First-principles data

formula  functional  remark  effective metal work function [eV]
crystalline NbTaN$_2$ on an a-HfO$_2$ substrate, interfacial oxygen 2 nm⁻²  r²SCAN  a learned potential made the glass; this method failed its lab check  4.287